DFT results

[r2SCAN+DMFT at 600 K with no U on the anions] O3Sr2Ti in Immm, double counting: following, bands: r2scan, kelvin: 600, wavelength: 633: paramagnet's gap in DMFT's optics = 0.0 eV, reflectance at 633 nm by DMFT = 31 %, absorption coefficient at 633 nm by DMFT = 23.0 per μm, weight of the conductivity under 0.5 eV by DMFT, as a share of the bands' = 71 %, solar absorptance of a metal's flat surface by DMFT = 71 %
[r2SCAN+DMFT at 600 K with no U on the anions and a fixed double counting] LiMn3Te4 in P-43m, double counting: fixed, bands: r2scan, kelvin: 600, wavelength: 5000: paramagnet's gap in DMFT's optics = 0.0 eV, reflectance at 5000 nm by DMFT = 70 %, absorption coefficient at 5000 nm by DMFT = 13.3 per μm, weight of the conductivity under 0.5 eV by DMFT, as a share of the bands' = 49 %, solar absorptance of a flat surface by DMFT = 71 %, daylight transmittance of a metal's 10 nm film by DMFT = 54 %